First-principles data

TiWCSi (R3m, No. 160), in the unit cell of ZrWCSi; PBEsol+DMFT; γ<sub>el</sub> 4.988 mJ/(mol K²)
intermetallic AgCo<sub>4</sub> (I4/m, No. 87); PBEsol+DMFT; γ<sub>el</sub> 104.15 mJ/(mol K²)
intermetallic ZrCoSn (P-62m, No. 189); PBEsol+DMFT; γ<sub>el</sub> 2.607 mJ/(mol K²)
Ir<sub>2</sub>Ni<sub>2</sub>GeSi (P4mm, No. 99); PBEsol+DMFT; γ<sub>el</sub> 16.356 mJ/(mol K²)
(10-10) intermetallic WCo<sub>5</sub> surface (P-62m, No. 189), t<sub>film</sub> = 11.3 Å; PBEsol+DMFT; γ<sub>el</sub> 70.14 mJ/(mol K²)
niobium telluride (Nb<sub>3</sub>Te<sub>2</sub>) (I4/mmm, No. 139); r2SCAN+rVV10, harmonic, at constant volume; harmonic heat capacity at 298 K by r2SCAN 119.0 J/(mol K)
nickel zirconium sulfide (Ni<sub>2</sub>ZrS<sub>4</sub>) (I4<sub>1</sub>/a, No. 88); PET-MAD, harmonic, on a structure that the potential relaxed and DFT didn't; upper-to-lower edge frequency ratio of the lowest phonon band gap (machine-learning potential, 1 if no gap) 1; zero-point energy from a machine-learned potential 46.3 meV/atom; MLIP vibrational entropy S<sub>vib</sub> at 298 K 174.3 J/(mol K)
KTl2Cu2Br7 (I4/mmm); r2SCAN+rVV10; energy above hull (E<sub>hull</sub>) 20 meV/atom; atomization energy per atom 2.86 eV atom⁻¹; density of states at the Fermi level 0.21 per eV per atom; band value of the electronic specific heat coefficient 6.1 mJ/(mol K²); volumetric mass density 5.64 g/cc; DFT+SOC formation energy -0.809 eV atom⁻¹
intermetallic Sr<sub>7</sub>Ag<sub>2</sub>Au<sub>2</sub> (Imm2, No. 44); r2SCAN; energy above hull (E<sub>hull</sub>) 34 meV/atom; atomization energy per atom 2.68 eV atom⁻¹; density of states at the Fermi level 0.63 per eV per atom; band value of the electronic specific heat coefficient 16.2 mJ/(mol K²); volumetric mass density 5.10 g/cc; DFT+SOC formation energy -0.401 eV atom⁻¹
PtNi4 (I4/m), -3% uniaxial strain along [110]; PBEsol+DMFT; γ<sub>el</sub> 71.80 mJ/(mol K²)
CaScFe<sub>2</sub>Si<sub>2</sub>C (Cm, No. 8); r2SCAN; energy above hull (E<sub>hull</sub>) 61 meV/atom; atomization energy per atom 5.06 eV atom⁻¹; density of states at the Fermi level 0.34 per eV per atom; band value of the electronic specific heat coefficient 5.67 mJ/(mol K²); volumetric mass density 4.24 g/cc
intermetallic Sc<sub>3</sub>Ru<sub>2</sub>Ag (P4/mmm, No. 123); r2SCAN; energy above hull (E<sub>hull</sub>) 0.0 meV/atom; atomization energy per atom 5.15 eV atom⁻¹; density of states at the Fermi level 0.46 per eV per atom; band value of the electronic specific heat coefficient 6.60 mJ/(mol K²); volumetric mass density 7.04 g/cc